Computed values

Compound & Space group & Case & Functional & Remark & Binding energy (Ba_Hf (q = 0) + Sr_Hf (q = 0) → (Ba_Hf–Sr_Hf) (q = 0), > 0 is attractive) [eV] \\
\hline
monoclinic HfO2 & P21/c & Ba on Hf's site next to Sr on Hf's site & r²SCAN & the host may rearrange around Ba_Hf–Sr_Hf(0); the host may rearrange around Ba_Hf(0); the host may rearrange around Sr_Hf(0) & 1.71 \\